Crystal	Symmetry	Method	Result	experimental value
SrAl<sub>2</sub>SiC<sub>3</sub>	P4<sub>2</sub>/mmc	r²SCAN	volumetric mass density 3.79 g/cm3; energy relative to competing phases 133 meV/atom; cohesive energy per atom 5.35 eV atom⁻¹	-
H30Si14C6O25	R-3	r2SCAN+rVV10	volumetric mass density 1.32 g/cm3; cohesive energy per atom 5.00 eV atom⁻¹	-
NbVGeC	P-3m1	r²SCAN	volumetric mass density 7.25 g/cm3; energy relative to competing phases 41 meV/atom; cohesive energy per atom 6.18 eV atom⁻¹; total DOS at the Fermi energy 0.50 per eV per atom	-
LiMoN<sub>2</sub>	R3m	r²SCAN	volumetric mass density 5.65 g/cm3; cohesive energy per atom 4.82 eV atom⁻¹; total DOS at the Fermi energy 0.59 per eV per atom	-
Co3FeSe8	R-3	r²SCAN	volumetric mass density 7.13 g/cm3; energy relative to competing phases 21 meV/atom; cohesive energy per atom 3.56 eV atom⁻¹; total DOS at the Fermi energy 0.31 per eV per atom	-
calcium bromide chloride (CaBrCl)	Pnma	r2SCAN+rVV10	volumetric mass density 3.57 g/cm3; energy relative to competing phases 18 meV/atom; cohesive energy per atom 4.20 eV atom⁻¹	-
Ta<sub>3</sub>Co<sub>2</sub>B<sub>3</sub>	Cmcm	PBE	volumetric mass density 12.97 g/cm3; energy relative to competing phases 21 meV/atom; cohesive energy per atom 7.30 eV atom⁻¹; total DOS at the Fermi energy 0.71 per eV per atom	-
NaPt<sub>3</sub>Pb<sub>2</sub>	P6<sub>3</sub>/mmc	r2SCAN+rVV10	volumetric mass density 12.98 g/cm3; energy relative to competing phases 112 meV/atom; cohesive energy per atom 4.48 eV atom⁻¹; total DOS at the Fermi energy 0.40 per eV per atom	-
LiBiTe<sub>2</sub>	Cm	r2SCAN+D4	volumetric mass density 6.44 g/cm3; energy relative to competing phases 53 meV/atom	-
CaBiO3	Pnma	r²SCAN	volumetric mass density 6.85 g/cm3; energy relative to competing phases 51 meV/atom; cohesive energy per atom 4.54 eV atom⁻¹; total DOS at the Fermi energy 0.22 per eV per atom	-
silver orthosilicate (Ag<sub>4</sub>SiO<sub>4</sub>)	P4<sub>2</sub>/n	PBE	volumetric mass density 6.36 g/cm3; energy relative to competing phases 24 meV/atom; cohesive energy per atom 3.98 eV atom⁻¹	-
phosphorus oxynitride (PON)	I2<sub>1</sub>2<sub>1</sub>2<sub>1</sub>	optB86b-vdW	volumetric mass density 2.75 g/cm3; energy relative to competing phases -54 meV/atom	-
Cr3Si-type Nb<sub>3</sub>Rh	-	r2SCAN+rVV10	volumetric mass density 9.36 g/cm3; energy relative to competing phases -26 meV/atom; cohesive energy per atom 6.85 eV atom⁻¹; total DOS at the Fermi energy 0.56 per eV per atom	-
FeIBr	P222<sub>1</sub>	r2SCAN+rVV10	volumetric mass density 4.43 g/cm3; energy relative to competing phases 67 meV/atom; cohesive energy per atom 3.08 eV atom⁻¹	-
LaFe<sub>12</sub>B<sub>6</sub>	R-3m	r²SCAN	volumetric mass density 7.13 g/cm3; energy relative to competing phases 78 meV/atom; cohesive energy per atom 5.27 eV atom⁻¹; total DOS at the Fermi energy 0.61 per eV per atom	-
HfGeTe4	Cmc21	r2SCAN+rVV10	volumetric mass density 7.10 g/cm3; energy relative to competing phases -20 meV/atom; cohesive energy per atom 3.99 eV atom⁻¹	density = 7.35 g/cm³ (orthorhombic, 113 K, X-ray density)